Calculated properties

crystal & symmetry & system & functional & remark & result & measured \\
\hline
Sr6Te3SeS2 & No. 12 & - & r2SCAN+rVV10 & - & Se a-axis RMS displacement at 298 K 0.098 Å; √⟨u_b²⟩ of Se at 298 K 0.099 Å; √⟨u_c²⟩ of Se at 298 K 0.100 Å; S a-axis RMS displacement at 298 K 0.102 Å; √⟨u_b²⟩ of S at 298 K 0.102 Å; √⟨u_c²⟩ of S at 298 K 0.102 Å & - \\
film of SrSn2As2(0001) [R-3m] on MoS2(0001) [R3m] & - & - & r2SCAN+rVV10 & - & closest atomic contact across the interface 3.37 Å; interface dipole -0.897 eV & - \\
ZrTiN & No. 59 & - & r²SCAN & metallic, and in good metals electrons carry most of the heat & electronic thermal conductivity from the Wiedemann–Franz law at 300 K 18 W/m-K; B/G 1.73; longitudinal sound velocity 6.98 km/s; shear sound velocity 3.99 km/s; average sound velocity 4.43 km/s; Debye temp. 542 K; amorphous limit of the lattice thermal conductivity 1.4 W/m-K & - \\
B2 YTl & - & - & r²SCAN & - & g(EF) 0.69 per eV per atom & - \\
LiHfRhGe & F-43m & - & DD-r2SCANH & - & calculated electronic band gap 2.07 eV & - \\
MgPd12Bi3 & No. 123 & - & r²SCAN & - & CIELAB lightness 85; redness (a*) -1; b* value 1; CIELAB chroma 1 & - \\
Au2PtAl & No. 99 & - & r²SCAN & - & gold 5d density of states at the Fermi energy per eV per gold atom 0.081; platinum 5d density of states at the Fermi energy per eV per platinum atom 0.27; aluminum 3p density of states at the Fermi energy per eV per aluminum atom 0.24 & - \\
Ni2GaSi & No. 123 & - & r²SCAN & - & EFG Vzz (Ni) 0.49 ×10²¹ V/m²; Ni quadrupolar asymmetry parameter ηQ 0.00; Ni quadrupolar coupling constant CQ (absolute value) 1.94 MHz; maximum nickel nuclear quadrupole resonance (NQR) frequency 0.968 MHz; EFG Vzz (Ga) -0.42 ×10²¹ V/m²; Ga quadrupolar asymmetry parameter ηQ 0.00 & - \\
LaAu2GaSi & No. 129 & - & r²SCAN & - & minimum Au–Si interatomic distance 2.44 Å; minimum Au–Ga interatomic distance 2.61 Å; minimum La–Si interatomic distance 3.32 Å & - \\
YIr2O6 & No. 162 & - & r2SCAN shifted to the HSE06 gap & - & refractive index extrapolated to infinite wavelength 3.90; optical permittivity ε_opt 15.2; optical constant n at 589 nm 1.25; zero-frequency electronic birefringence Δn(0) 1.331; Δn at 589 nm 1.093; energy at which direct absorption first reaches 1 per micrometre 0.89 eV & - \\
SrPd6Al4 & P-6m2 & - & r²SCAN & - & √⟨v_F²⟩ 4.97 10⁵ m/s; a-axis plasma frequency 3.83 eV; plasma frequency for light polarized along b 3.83 eV; ωp,c 3.92 eV & - \\
ZrTiSi & No. 129 & - & PET-OMAD-S (machine-learned potential) & - & enthalpy of formation -0.84 eV/atom & - \\
Ag2ZnSiS4 & Pc & Zn on Si's site, in the growth that favours it most & r2SCAN with HSE06 band edges & - & defect formation energy at mid-gap 1.12 eV & - \\
IrPdIn2 & P4/mmm & - & r²SCAN & - & number of 5d electrons per iridium atom in filled states 8.2; band center ε_5d − EF of occupied Ir states -2.68 eV; number of 4d electrons per palladium atom in filled states 9.4; band center ε_4d − EF of occupied Pd states -3.49 eV; number of 5s electrons per indium atom in filled states 1.0; band center ε_5s − EF of occupied In states -7.19 eV & - \\
CsKNbF6 & P-31c & - & r²SCAN & - & effective hole mass parallel to the ab plane 44 m0 & - \\
CaAgScF6 & P42nm & holes & HSE06 with spin–orbit coupling & The holes are so heavy that they may hop rather than move in bands, which the calculation assumes & max. power factor/τ (T = 300 K) 19 ×10¹⁰ W/(m K² s); max. power factor/τ (T = 600 K) 16 ×10¹⁰ W/(m K² s); max. power factor/τ (T = 900 K) 12 ×10¹⁰ W/(m K² s) & - \\
BaAu6Sb2 & P4/mmm & - & r²SCAN & - & V/N 23.4 Å3/atom & - \\
C8H4F4N2O4 & No. 15 & - & r2SCAN+rVV10 & - & electron DOS effective mass 6.7 m0; effective density of states in the conduction band at 300 K 4.4e+20 cm⁻³; energy distance from the lowest conduction band to the next 0.00 eV; mh* 7.5 m0; mh* (DOS) 11 m0; effective density of states in the valence band at 300 K 9e+20 cm⁻³ & - \\
LiGa4GeSb3 & No. 215 & - & r2SCAN+D4 & - & V/N 24.7 Å3/atom & - \\
YZr & Pbcm & - & r²SCAN & - & magnetic moment 0.10 μB/atom & - \\
wurtzite GaN & P63mc & at 300 K & r²SCAN & - & lattice heat conductivity 230 W/m-K; lattice thermal conductivity κl in the absence of isotopic disorder 320 W/m-K; lattice thermal conductivity of a polycrystal with 100 nm grains 60 W/m-K; lattice thermal diffusivity 91 mm²/s; ρc_v 2.56 MJ/(m³ K); heat-capacity-weighted anharmonic phonon linewidth as a percentage of frequency 0.17 & thermal conductivity = 2 W/(cm K) (wurtzite) \\
K2SiTe3O12 & No. 166 & - & r²SCAN & - & number of 5p electrons per tellurium atom in filled states 1.3; occupied Te 5p band centre relative to the VBM -6.18 eV; number of 2p electrons per oxygen atom in filled states 5.1; occupied O 2p band centre relative to the VBM -2.81 eV & - \\
Ni2NbBO6 & Pnma & - & r2SCAN+U & - & average electron effective mass 9.60 m0 & - \\
B3N2P & No. 44 & - & evGW0@r2SCAN & - & calculated electronic band gap 1.84 eV & - \\
rhombohedral antimony(III) telluride & - & point defect Te_{i}, optimal growth conditions for forming the defect & r2SCAN+rVV10 with HSE06 band edges & - & defect formation energy at mid-gap 1.80 eV & - \\
FrLiCdTe2 & No. 119 & - & r2SCAN+rVV10 & - & E_above_hull 0.0 meV atom⁻¹; ρ_calc 5.82 g/cm3; heat of formation with spin-orbit effects included -1.040 eV/atom & - \\
EuCu2Ge2 & I4/mmm & - & r²SCAN & - & CIELAB lightness 73; redness (a*) 1; b* value 5; CIELAB chroma 5 & - \\
PtNiO2 & No. 166 & - & PBEsol+DMFT & not the ground state & long-time d-shell moment in the paramagnet (maximum over sites) 1.387 Bohr magnetons; instantaneous d-shell moment (maximum over sites) 1.658 Bohr magnetons & - \\
film of Nb4N5(001) [I4/m] on AlN(10-10) [P6_3mc] & - & - & r2SCAN+rVV10 & - & closest atomic contact across the interface 1.90 Å; interface dipole -0.70 eV & - \\
La2Ru3RhGe4 & No. 115 & - & r²SCAN & - & average interband ε₂ between 800 and 2500 nm 22 & - \\
Ag4Ru6O19 & No. 197 & Ru-99 Mossbauer data & r²SCAN & - & isomeric shift of ruthenium referred to Ru metal 0.15 mm/s; eQV_zz(Ru) 0.48 mm/s; EFG Vzz (Ru) 6.14 ×10²¹ V/m² & - \\
CuMnAu2O6 & No. 15 & - & r2SCAN+U & - & conduction-band effective mass at 3° from the c axis 0.87 m0; me* at 3° from the (100) plane normal 3.0 m0; electron effective mass along the b axis 3.7 m0 & - \\